Simulation summary

When RuFe3Si4 (R3) is calculated with PET-OMat-S (machine-learned potential), the conventional cell volume (hexagonal axes, Z = 3) is 278.8 Å³.

When niobium stannide (Pm-3m, No. 221) is calculated with PBE, the conventional cell volume (Z = 1) is 75.71 Å³.

We ran PBEsol on AgCu2 (Cmcm, No. 63) and found that its conventional cell volume is 159.1 Å³ and its number of formula units Z is 4.

When In3Sc4Te (Cmmm, No. 65) is calculated with PET-OMAD-S (machine-learned potential), the conventional cell volume is 388.1 Å³, the number of formula units Z is 2 and the volume per atom is 24.26 Å³.

We ran r2SCAN on Au3Sc4Sn (R-3m, No. 166) and found that its conventional cell volume (hexagonal axes, 24 atoms) is 489.6 Å³ and its volume per atom is 20.40 Å³.

We ran PBEsol on AlB2Cr2 (Cmmm, No. 65) and found that its conventional cell volume is 92.40 Å³ and its number of atoms in the cell is 10.

We ran r2SCAN on KScTe2 (R-3m) and found that its conventional cell volume (hexagonal axes, 12 atoms) is 392.1 Å³.

When In3Sn2 (P-3m1, No. 164) is calculated with r2SCAN+SOC, the conventional cell volume is 145.0 Å³, the number of atoms in the cell is 5 and the volume per atom is 29.00 Å³.

When ordered InTeBr0.5I0.5 (Cm, No. 8) is calculated with rVV10, the conventional cell volume (12 atoms) is 451.8 Å³.

When zinc orthogermanate (I-42m, No. 121) is calculated with PET-OMat-S (machine-learned potential), the conventional cell volume is 191.6 Å³, the number of formula units Z is 2 and the volume per atom is 13.69 Å³.

We ran HSE06 on AlIr3Pb2 (P4/mmm, No. 123) and found that its conventional cell volume (6 atoms) is 101.7 Å³.

When ZnInAlO4 (Imma) is calculated with PET-OMAD-S (machine-learned potential), the conventional cell volume is 310.4 Å³ and the number of atoms in the cell is 28.

We ran PET-MAD-S 1.6 (machine-learned potential) on AlGa4NP3Sb (Cm, No. 8) and found that its conventional cell volume is 390.1 Å³ and its number of formula units Z is 2.

We ran PBEsol on FrInO2 (I-42d, No. 122) and found that its conventional cell volume is 340.5 Å³, its number of formula units Z is 4 and its volume per atom is 21.28 Å³.

When Mo4Ni3Ru3 (P3m1, No. 156) is calculated with MACE-MPA-0 (machine-learned potential), the conventional cell volume is 139.5 Å³ and the number of formula units Z is 1.

We ran PET-OMat-S (machine-learned potential) on AgHfPdSi2 (I-4m2, No. 119) and found that its conventional cell volume (Z = 2) is 163.4 Å³.

We ran PET-OMAD-S (machine-learned potential) on HfNSc2 (Immm, No. 71) and found that its conventional cell volume (Z = 2) is 139.2 Å³ and its volume per atom is 17.40 Å³.

We ran r2SCAN+rVV10 on Al2Ba2BiLa8O3Te (Cmmm, No. 65) and found that its conventional cell volume (68 atoms) is 1911 Å³.

We ran PBEsol on Ta3Nb3B8 (P-1) and found that its conventional cell volume (14 atoms) is 143.4 Å³.

We ran r2SCAN on IrLaRhY (F-43m, No. 216) and found that its conventional cell volume (Z = 4) is 343.5 Å³.

When Ta3Nb3C5N (C2) is calculated with PET-OMat-S (machine-learned potential), the conventional cell volume (Z = 2) is 293.0 Å³.

We ran r2SCAN on Ca2NiAu (Amm2) and found that its conventional cell volume (Z = 2) is 188.1 Å³.

When C2H3P (Cmc21) is calculated with r2SCAN+D3(BJ) (remark: doubtful: two programs disagree under rVV10), the conventional cell volume (Z = 4) is 317.2 Å³.

We ran rMS-RPBEl on CuInPd2 (P4/mmm, No. 123) and found that its conventional cell volume is 60.87 Å³ and its number of formula units Z is 1.

We ran BLYP on CaLi2OSe (P4/mmm, No. 123) and found that its conventional cell volume (Z = 1) is 80.55 Å³ and its volume per atom is 16.11 Å³.

When CuLaSSb (R-3m, No. 166) is calculated with r2SCAN, the conventional cell volume (hexagonal axes) is 608.8 Å³ and the number of atoms in the cell is 24.

When Rh2Ti (P2/m, No. 10) is calculated with r2SCAN+rVV10, the conventional cell volume is 84.59 Å³ and the number of atoms in the cell is 6.

When MgTe (Fm-3m) is calculated with PBE+D3, the conventional cell volume is 208.1 Å³, the number of formula units Z is 4 and the volume per atom is 26.02 Å³.

We ran r2SCAN on Fe8Ga (I4/mmm, No. 139) and found that its conventional cell volume is 215.1 Å³, its number of formula units Z is 2 and its volume per atom is 11.95 Å³.

We ran r2SCAN+D3(BJ) on Ga3Mg (I4/mmm, No. 139) and found that its conventional cell volume (8 atoms) is 139.3 Å³.

When Mo5Ta4 (P-3m1, No. 164) is calculated with EAM (force field), the conventional cell volume (9 atoms) is 149.4 Å³.

We ran SOGGA on FeMn2Ni2Pt (P3m1, No. 156) and found that its conventional cell volume (6 atoms) is 72.40 Å³.